First-principles data

Pt (Fm-3m), +1.2% biaxial strain in the (001) plane by DFT (PBEsol) → DOS within ~0.2 eV of EF 1.779 states/eV per atom, average Fermi velocity 4.313 10⁵ m/s, Drude plasma energy ħω_p averaged over directions 8.810 eV, ħω_p,ab 8.802 eV, Drude ħω_p (c-axis component) 8.828 eV, ρ × λ (directional average) 3.502 10⁻¹⁶ Ω m²; vs lab value: unstrained Pt (Fm-3m): plasma energy = 6.6 eV (300 K, infrared Drude fit); unstrained Pt (fcc, Fm-3m): plasma energy = 5.15 eV (optical)
TaS2, sheet, two layers, parallel, S over a deeper S by rev-vdW-DF2 → DOS within ~0.2 eV of EF 0.516 states/eV per atom, bilayer binding energy 0.431 J m-2
Heusler LuPd2Sn by DFT-LDA → DOS within ~0.2 eV of EF 0.438 states/eV per atom, average Fermi velocity 5.715 10⁵ m/s
Ta2Ag (P-3m1) by DFT-LDA → DOS within ~0.2 eV of EF 0.751 states/eV per atom, average Fermi velocity 4.684 10⁵ m/s